LaNi3Ge2 (space group P63/mmc)
functional: r2SCAN
ρ: 7.88 g/cm^3
energy relative to competing phases: 12 meV atom⁻¹
crystal binding energy relative to isolated atoms: 4.84 eV atom⁻¹
DOS(E_F): 0.58 per eV per atom

Al3In2GaN2As4 (space group Cm)
functional: PET-OMAD-S (machine-learned potential)
remark: doubtful: the cell and its end members may not have kept one structure
mixing energy relative to In5GaN2As4 and Al5GaN2As4 in the Cm structure: 38.70 meV atom⁻¹